First-principles data

Task: estimate the r²SCAN, for its lowest face result for Hf4Ir7Ge6 in Im-3m.
Answer: E_surf 1.73 J m-2 and WF 4.51 eV